Crystal; Symmetry; Functional; Distance to the next valence band [eV]
K2AuAt; P2_1/m; r2SCAN+rVV10; 1.38
C12H10Br2N2; P2_1/c; r2SCAN+rVV10; 0.00
Al2S3; C2/m; r2SCAN; 0.32
C13H15N3O2; P2_1/m; r2SCAN+rVV10; 0.00
Na9LaSi4S12; C2; r2SCAN; 0.17
CsAgBeF4; P2_1/m; r2SCAN; 0.00
C10H12ClNO3S; P-1; r2SCAN+rVV10; 0.01
Ba2CdAsP; Cmc2_1; r2SCAN+rVV10; 0.17
C17H15N7O; P-1; r2SCAN+rVV10; 0.01
Ba3ScRhO6; R-3c; r2SCAN; 0.03
C8H7Br2NO; P2_1/c; r2SCAN+rVV10; 0.00
RbK2H3; P-3m1; r2SCAN; 0.13